Simulation summary

formula & space group & case & functional & remark & result \\
\hline
IrSn₂ & Fm3̄m, #225 & - & r2SCAN & - & superconducting gap 0.097 meV; London penetration depth 40 nm; coherence length 1200 nm; Sommerfeld coefficient with phonon enhancement 4.2 mJ/(K² mol of formula units); states of both spins at Fermi level 0.41 per eV per atom; plasma energy 6.0 eV \\
half-Heusler BiNiSc & - & nitrogen substitutional on bismuth & r2SCAN with HSE06 band edges & further charges may be stable & unpaired electrons (charge -3) 1 \\
monoclinic Li₃TaO₄(001) grown on cubic RbMnF₃(100) & - & - & r2SCAN+rVV10 with HSE06 band edges & - & valence offset (film less substrate) -0.930 eV; conduction offset (film less substrate) -0.259 eV \\
Au₂Nb₃ & I4/mmm, #139 & - & r2SCAN & - & mean linear thermal expansion (1000 K) 9.2 ppm/K; mean linear thermal expansion (1300 K) 9.3 ppm/K \\
hexagonal LaSeF(101̄0) with a tetragonal WSi₂(101) overlayer & - & - & r2SCAN+rVV10 & - & shortest distance across 1.79 Å; interface dipole 1.58 eV \\
GaNi₃Sn₄Y₂ & P4̄m2, #115 & - & r2SCAN & - & states at Fermi level with spin-orbit coupling 0.36 per eV per atom \\
Ba₂GaInO₅ & Cmc2₁, #36 & - & HSE06 & - & computed band gap 3.74 eV \\
SrLaAgSe2S & Cmcm & - & r2SCAN+rVV10 & - & shear modulus 24.6 GPa; Young's modulus 63.6 GPa; Poisson ratio 0.29; density 5.58 g/cm³; hydrostatic bulk modulus 51.3 GPa; universal anisotropy index 0.80 \\
Ni₂Si₂Th & I4/mmm, #139 & - & r2SCAN & - & mean energy of a set of vacancies 2.09 eV \\
Ga₂Rb₂Te₃ & C2/m, #12 & - & r2SCAN+rVV10 & - & mean Bader charge (Rb) 0.78 e; mean Bader charge (Ga) 0.53 e; mean Bader charge (Te) -0.87 e \\
η-carbide-type Ir₂OTi₄ & - & (100) slab, top layer Ti, then 2 Ir & r2SCAN & - & work function 4.01 eV \\
As₂CaP & P1̄, #2 & - & r2SCAN+rVV10 & - & shear modulus 33 GPa; Young's modulus 81 GPa \\